Calculated properties

Q: What does WC give for monoclinic CaTlInBr<sub>2</sub>Cl<sub>2</sub> in Cm (remark: doubtful: it includes the strain energy of another functional's geometry)?
A: The alloy formation enthalpy from the Cm parent compounds CaTlInBr<sub>4</sub> and CaTlInCl<sub>4</sub> is 2.569 meV atom⁻¹.